Simulation summary

Crystal  Symmetry  System  Functional  Remark  Result
cubic Ca₂NF  #227  C substituting for N  HSE06  -  (+/0) donor level above the valence band 1.06 eV; (+/0) donor level below the conduction band 1.93 eV; (0/-) acceptor level above the valence band 2.06 eV; (0/-) acceptor level below the conduction band 0.94 eV
MgZnSn2As4  I-4  As vacancy  DD-RSH-CAM  -  (+/0) donor level above the valence band 0.45 eV; (+/0) donor level below the conduction band 0.66 eV; (0/-) acceptor level above the valence band 0.68 eV; (0/-) acceptor level below the conduction band 0.43 eV
triclinic Ag₂CdZn₃Ga₂S₈  #1  Cd vacancy defect  r2SCAN with HSE06 band edges  further charges may be stable  (-/2-) double acceptor level above the valence band 1.05 eV; (-/2-) double acceptor level below the conduction band 1.61 eV
bixbyite In₂O₃  #206  Mg substituting for In adjacent to Mg substituting for In  r2SCAN  the host may rearrange around Mg_In–Mg_In(+1)  (+/0) donor level above the valence band 0.01 eV